Compound & Space group & Theory & Result \\
\hline
Cs$_{2}$Mn$_{2}$O$_{3}$(SeO$_{3}$)$_{2}$ & R3m, #160 & r2SCAN+U & unit cell volume (hexagonal axes) 728.6 Å³; number of formula units Z 3 \\
Pd$_{9}$Au$_{2}$Bi$_{4}$ & P-3m1, #164 & r2SCAN meta-GGA & unit cell volume 275.4 Å³; number of atoms in the cell 15 \\
Sr$_{3}$CuRu$_{2}$O$_{9}$ & C2/c, #15 & HSE06 hybrid DFT & unit cell volume 727.2 Å³; number of formula units Z 4; volume per atom 12.12 Å³ \\
Rb$_{3}$SrCd$_{2}$F$_{9}$ & P-3m1, #164 & r2SCAN meta-GGA & unit cell volume 276.6 Å³; number of atoms in the cell 15 \\
TlInSSe & P4/mmm, #123 & PET-OMAD-S (machine-learned potential) & unit cell volume 96.09 Å³; number of formula units Z 1 \\
InGaV2O8 & P-1 & PET-OMAD-S (machine-learned potential) & unit cell volume (24 atoms) 250.1 Å³ \\
BaB$_{2}$Se$_{4}$ & Cccm, #66 & r2SCAN+rVV10 & unit cell volume (28 atoms) 681.0 Å³ \\
MgO & F-43m & DFT (PBE) & unit cell volume 98.15 Å³; number of atoms in the cell 8 \\
HfCr2 & Cmcm & r2SCAN meta-GGA & unit cell volume 756.5 Å³; number of atoms in the cell 48; volume per atom 15.76 Å³ \\
Y$_{2}$RuZn & P4/mmm, #123 & r2SCAN meta-GGA & unit cell volume 84.64 Å³; number of formula units Z 1 \\
RbLiHg$_{2}$Br$_{6}$ & P1, #1 & r2SCAN+rVV10 & unit cell volume 327.2 Å³; number of formula units Z 1 \\
molybdenum(IV) sulfide & Cm, #8 & DFT (PBE) & unit cell volume 697.7 Å³; number of formula units Z 12; volume per atom 19.38 Å³ \\
A15 Ta$_{3}$Sn & - & DFT (PBEsol) & unit cell volume 145.8 Å³; number of formula units Z 2 \\
RuPoBr$_{6}$ & R-3, #148 & r2SCAN+rVV10 & unit cell volume (hexagonal axes) 663.1 Å³; number of formula units Z 3 \\
gadolinium(III) oxide & R-3c, #167 & r2SCAN meta-GGA & unit cell volume (hexagonal axes) 459.0 Å³; number of atoms in the cell 30; volume per atom 15.30 Å³ \\
IrNi$_{4}$Ag & P3m1, #156 & optB86b-vdW & unit cell volume 75.66 Å³; number of atoms in the cell 6 \\
Nb$_{5}$V & C2/m, #12 & DFT (PBEsol) & unit cell volume 201.5 Å³; number of atoms in the cell 12; volume per atom 16.79 Å³ \\
CrFe$_{14}$Ir & Cmmm, #65 & r2SCAN meta-GGA & unit cell volume 385.3 Å³; number of formula units Z 2 \\
AgTlTe & Pnma, #62 & r2SCAN+SOC & unit cell volume (Z = 4) 340.4 Å³ \\
SrYNi$_{2}$Si$_{4}$ & Amm2, #38 & r2SCAN meta-GGA & unit cell volume (Z = 2) 274.4 Å³; volume per atom 17.15 Å³ \\
TiRhAs & Pnma, #62 & r2SCAN meta-GGA & unit cell volume (12 atoms) 179.3 Å³; volume per atom 14.94 Å³ \\
Ba$_{2}$Sb$_{2}$As & Immm, #71 & r2SCAN+rVV10 & unit cell volume 336.0 Å³; number of atoms in the cell 10 \\
HfZrTi$_{2}$Se$_{8}$ & Pm, #6 & DFT (PBE) & unit cell volume 267.9 Å³; number of formula units Z 1 \\
AuCuO & P2$_{1}$/m, #11 & r2SCAN meta-GGA & unit cell volume 181.4 Å³; number of atoms in the cell 12 \\